Simulation summary

crystal, space group, theory, remark, result
AgYSrSe₂S, "Cmcm, no. 63", r2SCAN+SOC, -, "thermopower S (undoped, T = 900 K) -234 μV K⁻¹"
RhPSe, "P2₁3, no. 198", HSE06+SOC, -, "thermopower S (undoped, T = 900 K) 604 μV K⁻¹"
MgMoN2, P63/mmc, r2SCAN+SOC, "The undoped crystal's own electrons and holes change the coefficient by 10 μV/K or more up to 10¹⁸ per cm³ at 900 K, and the second set's often at heavier doping and lower temperature too. Those values hang on the gap, and on giving electrons and holes the same relaxation time. r2SCAN usually makes a gap too narrow. HSE06 gives these bands a gap of 1.24 eV", intrinsic c-axis thermopower at 600 K 803 μV K⁻¹; intrinsic c-axis thermopower at 900 K 514 μV K⁻¹
As2Se3, C2/m, HSE06+SOC, -, intrinsic Seebeck coefficient along the direction of highest electrical conductivity at 600 K -607 μV K⁻¹; intrinsic Seebeck coefficient along the direction of highest electrical conductivity at 900 K -413 μV K⁻¹; thermoelectric power of the undoped crystal along its second-best conducting axis at 600 K -492 μV K⁻¹; thermoelectric power of the undoped crystal along its second-best conducting axis at 900 K -306 μV K⁻¹
InSe₃, "P1, no. 1", HSE06+SOC, -, "intrinsic Seebeck coefficient along the direction of highest electrical conductivity at 900 K -516 μV K⁻¹; thermoelectric power of the undoped crystal along its second-best conducting axis at 900 K -610 μV K⁻¹; Seebeck coefficient α without doping (third most conductive axis, T = 900 K) 39 μV K⁻¹"
Hg₂MgTe₃, "Cc, no. 9", r2SCAN+SOC, "The undoped crystal's own electrons and holes change the coefficient by 10 μV/K or more up to 10¹⁸ per cm³ at 600 K and up to 10¹⁹ at 900 K, and the second set's often at heavier doping and lower temperature too. Those values, of which some even have their sign reversed, hang on the gap, and on giving electrons and holes the same relaxation time. r2SCAN usually makes a gap too narrow. HSE06 gives these bands a gap of 0.77 eV", intrinsic Seebeck coefficient along the direction of highest electrical conductivity at 300 K -584 μV K⁻¹; intrinsic Seebeck coefficient along the direction of highest electrical conductivity at 600 K -285 μV K⁻¹; intrinsic Seebeck coefficient along the direction of highest electrical conductivity at 900 K -189 μV K⁻¹; thermoelectric power of the undoped crystal along its second-best conducting axis at 300 K -596 μV K⁻¹; thermoelectric power of the undoped crystal along its second-best conducting axis at 600 K -285 μV K⁻¹; thermoelectric power of the undoped crystal along its second-best conducting axis at 900 K -184 μV K⁻¹
Hf₂Ba₃Se₇, "I4/mmm, no. 139", HSE06+SOC, -, "thermopower S (undoped, T = 600 K) -603 μV K⁻¹; thermopower S (undoped, T = 900 K) -441 μV K⁻¹"
In₂SeS₂, "P3̄m1, no. 164", HSE06+SOC, -, intrinsic Saa(600 K) -699 μV K⁻¹; intrinsic Saa(900 K) -468 μV K⁻¹; intrinsic c-axis thermopower at 600 K -220 μV K⁻¹; intrinsic c-axis thermopower at 900 K -151 μV K⁻¹
OsZrSi, "Pnma, no. 62", r2SCAN+SOC, "The undoped crystal's own electrons and holes change the coefficient by 10 μV/K or more up to 10²⁰ per cm³ at 300 K, up to 10²¹ at 600 K and up to 10²¹ at 900 K, and the second set's often at heavier doping and lower temperature too. Those values, of which some even have their sign reversed, hang on the overlap, and on giving electrons and holes the same relaxation time. HSE06 gives these bands a gap of 0.02 eV", intrinsic Saa(300 K) -48 μV K⁻¹; intrinsic Saa(600 K) -80 μV K⁻¹; intrinsic Saa(900 K) -100 μV K⁻¹; intrinsic Seebeck coefficient along the b axis at 300 K 4 μV K⁻¹; intrinsic Seebeck coefficient along the b axis at 600 K 36 μV K⁻¹; intrinsic Seebeck coefficient along the b axis at 900 K 47 μV K⁻¹
PdZrSi, "Pnma, no. 62", r2SCAN+SOC, "The undoped crystal's own electrons and holes change the coefficient by 10 μV/K or more up to 10²¹ per cm³ at 300 K, up to 10²¹ at 600 K and up to 10²¹ at 900 K, and the second set's often at heavier doping and lower temperature too. Those values, of which some even have their sign reversed, hang on the overlap, and on giving electrons and holes the same relaxation time. HSE06 gives these bands no gap", "thermopower S (undoped, T = 300 K) -13 μV K⁻¹; thermopower S (undoped, T = 600 K) -10 μV K⁻¹; thermopower S (undoped, T = 900 K) -17 μV K⁻¹"
CaMgGe, Pnma, r2SCAN+SOC, "The undoped crystal's own electrons and holes change the coefficient by 10 μV/K or more up to 10¹⁸ per cm³ at 300 K, up to 10¹⁹ at 600 K and up to 10²⁰ at 900 K, and the second set's often at heavier doping and lower temperature too. Those values, of which some even have their sign reversed, hang on the gap, and on giving electrons and holes the same relaxation time. r2SCAN usually makes a gap too narrow. HSE06 gives these bands a gap of 0.27 eV", intrinsic c-axis thermopower at 900 K -78 μV K⁻¹
Ba₅Sb₂O₂, "P4/mmm, no. 123", r2SCAN+SOC, "The undoped crystal's own electrons and holes change the coefficient by 10 μV/K or more up to 10¹⁸ per cm³ at 600 K and up to 10¹⁹ at 900 K, and the second set's often at heavier doping and lower temperature too. Those values hang on the gap, and on giving electrons and holes the same relaxation time. r2SCAN usually makes a gap too narrow. HSE06 gives these bands a gap of 0.68 eV", "thermopower S (undoped, T = 600 K) -10 μV K⁻¹; thermopower S (undoped, T = 900 K) -23 μV K⁻¹"